| compound | space group | method | remark | result |
|---|---|---|---|---|
| ordered ZnSn₀.₅Ge₀.₅O₃ | R3, #146 | DFT-LDA | - | unit cell volume (hexagonal axes, 30 atoms) 307.0 Å³ |
| Ba₂SrUO₆ | R3̄, #148 | r²SCAN | - | unit cell volume (hexagonal axes, 30 atoms) 522.9 Å³ |
| CaTb₂S₄ | Fd3̄m, #227 | r²SCAN | - | unit cell volume (56 atoms) 1527 Å³ |
| KPbAs | P63/mmc | PET-OMAD-S (machine-learned potential) | - | unit cell volume 209.2 Å³; number of formula units Z 2 |
| YInO3 | Ibca | r²SCAN | - | unit cell volume (Z = 16) 1124 Å³ |
| Ca₂PF | Pmmn, #59 | r²SCAN | - | unit cell volume 169.6 Å³; number of atoms in the cell 8; volume per atom 21.20 Å³ |
| Ba₃Ag₂AuSb₃ | Cmcm, #63 | GGA-PBE | - | unit cell volume (Z = 4) 1155 Å³ |
| CuAu₅In₂ | Pmm2, #25 | r²SCAN | - | unit cell volume 142.4 Å³; number of atoms in the cell 8 |
| SrMn₄(PO₄)₆ | C2, #5 | r2SCAN+U | - | unit cell volume 882.7 Å³; number of formula units Z 2; volume per atom 12.61 Å³ |
| CuAu₂Zn | I4̄m2, #119 | r2SCAN+rVV10 | - | unit cell volume 120.1 Å³; number of atoms in the cell 8; volume per atom 15.01 Å³ |
| YAuNi | Imma, #74 | HSE12s+SOC | doubtful: it relaxed to a cell whose proportions differ from the given one's by over 8% | unit cell volume (Z = 4) 217.1 Å³ |
| cubic BAs | F-43m | MACE-MPA-0+D3(BJ) (machine-learned potential) | - | unit cell volume 108.7 Å³; number of atoms in the cell 8; volume per atom 13.58 Å³ |
| La₂Zn₇ | Cmcm, #63 | GGA-PBE | - | unit cell volume (Z = 4) 710.3 Å³ |
| K2S3 | Cmc21 | GGA-PBEsol | - | unit cell volume (Z = 4) 517.5 Å³ |
| BaPbPI | Pmm2, #25 | GGA-PBE | - | unit cell volume (4 atoms) 196.3 Å³ |
| MgP2 | P43212 | r²SCAN | - | unit cell volume 553.7 Å³; number of atoms in the cell 24 |